formula; symmetry; theory; result
SnGe₃Se₄; C2/m; PBEsol; "unit cell volume 362.1 Å³; number of atoms in the cell 16"
GaSc₃InN₅; Imm2; PET-OMAD-S (machine-learned potential); unit cell volume (20 atoms) 222.5 Å³
GeV₂O₅; Fddd; r²SCAN+U; "unit cell volume 765.4 Å³; number of formula units Z 8"
LuTc₂ Laves phase; -; r²SCAN; unit cell volume (12 atoms) 211.4 Å³
Nb₂WSi₆; C222; PET-MAD-S 1.6 (machine-learned potential); unit cell volume (Z = 2) 252.5 Å³
pyrochlore lanthanum hafnate; Fd3̄m; LDA; "unit cell volume 1199 Å³; number of formula units Z 8; volume per atom 13.62 Å³"
double perovskite Ba₂CaOsO₆; -; r²SCAN; "unit cell volume 585.2 Å³; number of atoms in the cell 40; volume per atom 14.63 Å³"
CuSi₂O₅; P2/m; r²SCAN+U+rVV10; "unit cell volume (8 atoms) 91.44 Å³; volume per atom 11.43 Å³"
RbKCu₂H₄; F4̄3m; LDA; "unit cell volume 417.1 Å³; number of atoms in the cell 32"
RuCo₂NiSi₈; R3m; PBE; "unit cell volume (hexagonal axes) 485.6 Å³; number of atoms in the cell 36"
PtAgCu₃; R3m; r²SCAN; "unit cell volume (hexagonal axes) 203.7 Å³; number of formula units Z 3; volume per atom 13.58 Å³"
silicon carbide (SiC); P6̄m2; PW91; "unit cell volume 18.37 Å³; number of atoms in the cell 2; volume per atom 9.186 Å³"
TlSe₃; Aea2; r²SCAN+rVV10; "unit cell volume 449.0 Å³; number of formula units Z 4"
Bi2Mg4O9; P-3c1; PBEsol; "unit cell volume 346.2 Å³; number of formula units Z 2"
Rb₂SeBr₆; Fm3̄m; rev-vdW-DF2; unit cell volume (36 atoms) 1157 Å³
LiRa₃IrO₆; C2/c; r²SCAN; "unit cell volume 731.3 Å³; number of atoms in the cell 44"
HfNi; P4/nmm; SOGGA; "unit cell volume 61.81 Å³; number of atoms in the cell 4; volume per atom 15.45 Å³"
Ti₂FeRu₄RhB₂; P2/m; r²SCAN; unit cell volume (Z = 2) 247.6 Å³
W2Mo2S5Te3; Cm; PBE+D3(BJ); "unit cell volume 499.3 Å³; number of formula units Z 2; volume per atom 20.80 Å³"
Hf2PtNiGe2; P-4m2; PBEsol; unit cell volume (6 atoms) 105.8 Å³
arsenic(III) oxide (As₂O₃); P2₁; r²SCAN+rVV10; unit cell volume (20 atoms) 319.0 Å³
sodium gallate (NaGaO₂); Pna2₁; r²SCAN; "unit cell volume 209.6 Å³; number of formula units Z 4; volume per atom 13.10 Å³"
monoclinic ZrO2; P21/c; BLYP; unit cell volume (12 atoms) 148.6 Å³
molybdenum phosphide (MoP); Pnma; PET-OMAD-S (machine-learned potential); "unit cell volume 113.4 Å³; number of atoms in the cell 8"